Simulation summary

Zn4Hg2Se4TeS (#8) was studied in PET-MAD-S 1.6 (machine-learned potential), where its incompressibility equals 53 GPa. LaMg2Ni3 (P6/mmm) was studied in r²SCAN, where its incompressibility equals 82 GPa. Within r2SCAN+rVV10, BiInS3 (#11) is found to have an incompressibility of 41 GPa. Within r²SCAN, La2RuAgC (#123) is found to have an incompressibility of 96 GPa. Within r2SCAN+rVV10, C2H10CeCl3O3 (P-1) is found to have an incompressibility of 21 GPa. MgZnRb2F6 (#225) was studied in PBEsol, where its incompressibility equals 75 GPa. Within r²SCAN, W3BC (#63) is found to have an incompressibility of 354 GPa. CaAg2CrF8 (#10) was studied in r2SCAN+U, where its incompressibility equals 31 GPa. La3Y2LuSb3As3 (#8) was studied in PBEsol, where its incompressibility equals 68 GPa. Within r²SCAN, Hf3ZrO8 (#1) is found to have an incompressibility of 218 GPa. ScZn2 (P63/mmc) was studied in r²SCAN, where its incompressibility equals 92 GPa. Ag2ZnHfTe4 (#82) was studied in PBEsol, where its incompressibility equals 49 GPa. Zr4Ga2S (#12) was studied in r²SCAN, where its incompressibility equals 123 GPa. Within r2SCAN+rVV10, ScGe2 (#63) is found to have an incompressibility of 89 GPa. ZrFe5Si3 (P4/mmm) was studied in r²SCAN, where its incompressibility equals 166 GPa. CdIn4Sb4S (#8) was studied in r2SCAN+rVV10, where its incompressibility equals 47 GPa.